Crystal, Space group, Method, Plasma frequency [eV], Fermi velocity v_F (rms) [×10⁵ m/s], ρ_0 × λ [×10⁻¹⁶ Ω m²], Lowest free-carrier plasma energy [eV], Largest principal plasma frequency [eV], ρ_0λ along the best axis [×10⁻¹⁶ Ω m²]
MgZrPd2Ag2In2, P-4m2, DFT (r2SCAN), 4.12, 5.99, 18.9, 3.53, 4.38, 17.2
Zr4SiSb7, Pm, DFT (r2SCAN), 2.48, 4.61, 39.2, 1.02, 3.21, 24.3